Simulation summary

monoclinic CuMgTe3Y (P2_1/m) | r²SCAN+SOC (remark: The undoped crystal's own electrons and holes change the coefficient by 10 μV/K or more up to 10¹⁸ per cm³ at 600 K and up to 10¹⁹ at 900 K, and the second set's often at heavier doping and lower temperature too. Those values hang on the gap, and on giving electrons and holes the same relaxation time. r2SCAN usually makes a gap too narrow. HSE06 gives these bands a gap of 0.88 eV) | intrinsic conductivity normalised by the relaxation time τ at 300 K 6.6e-05 ×10¹⁸ per Ω m s | intrinsic conductivity normalised by the relaxation time τ at 600 K 0.028 ×10¹⁸ per Ω m s | intrinsic conductivity normalised by the relaxation time τ at 900 K 0.26 ×10¹⁸ per Ω m s
monoclinic AlCu2Pd8 (C2/m) | r2SCAN | ρλ along the worst axis 17.0 ×10⁻¹⁶ Ω m²
orthorhombic Ba3P4 (Fdd2) | diffusion Monte Carlo on cohesion (with LDA's fixed nodes) | atomisation energy per atom calculated with diffusion QMC 3.82 eV/atom
Ba8AsP3Br4 (R-3m) | r²SCAN+rVV10 | average Bader charge of Ba 1.37 e | average Bader charge of As -1.86 e | average Bader charge of P -1.90 e | average Bader charge of Br -0.85 e
cubic ordered Ge0.5Sn2.5N4 (F-43m) | PBEsol | ρ_calc 7.291 g cm⁻³ | mean nearest-neighbour distance 2.055 Å | lattice constant a 8.917 Å | average distance from the Sn site to the atoms in its nearest-neighbour shell 2.165 Å
rhombohedral AuS2Sc (R3m) | r2SCAN | electron eff. mass (ab plane) 0.48 mₑ | electron effective mass m_e* along the c direction 0.46 mₑ
vertical ZrSe2/In2Se3-tet heterostructure of monolayers | r²SCAN+rVV10 | adhesion energy 12.79 meV/Å² | interlayer distance d 3.441 Å | interface dipole Δ 0.08 eV
pyrochlore thulium titanate | r2SCAN | mean onsite force constant of the thulium atoms 190 N/m | mean onsite force constant of the titanium atoms 296 N/m | mean onsite force constant of the oxygen atoms 204 N/m
orthorhombic IrPTe (Pbca) | r²SCAN+SOC (remark: The undoped crystal's own electrons and holes change the coefficient by 10 μV/K or more up to 10¹⁸ per cm³ at 900 K, and the second set's often at heavier doping and lower temperature too. Those values hang on the gap, and on giving electrons and holes the same relaxation time. r2SCAN usually makes a gap too narrow. HSE06 gives these bands a gap of 1.54 eV) | intrinsic S at 600 K -86 uV/K | intrinsic S at 900 K -62 uV/K
ZrTi2GeO8 (Cm), at 5 GPa | GLLB-SC | m_e* 1.47 mₑ
β′-AuZn | r²SCAN+rVV10 | theoretical E_gap 0.00 eV [measured: band gap 0 eV (CsCl type, a metal, no gap)]
rhombohedral Cl8Mn3Na2 (R-3m), (10-11) surface, outermost layer Cl, subsurface Cl and 2 Mn, from the bulk band edges | HSE06 | surface ionization potential 7.66 eV
monoclinic Cs2PoSe2Sn (C2/m) | r²SCAN+rVV10 | occupied Po 6p band center relative to the valence band maximum -0.94 eV | occupation n_4p per Se atom 4.8 | occupied Se 4p band center relative to the valence band maximum -1.82 eV
LaAgSb (P63/mmc) | r²SCAN+rVV10 | volume 26.9 Å³/atom
amorphous SiO2, N on O's site, mean over sites | HSE06 (remark: this method missed its lab check; a learned potential made the glass; HSE06 spreads holes too much in silica) | E_t − E_V, vertical transition +1 → 0 3.91 eV | vertical defect level below E_c, charge state +1 to 0 3.58 eV | E_t − E_V, vertical transition 0 → -1 5.24 eV | vertical defect level below E_c, charge state 0 to -1 2.25 eV | E_t − E_V, vertical transition -1 → 0 2.50 eV | vertical defect level below E_c, charge state -1 to 0 4.99 eV
Sr8La (I4/mmm) | r2SCAN | density of electronic states at ε_F 0.92 per eV per atom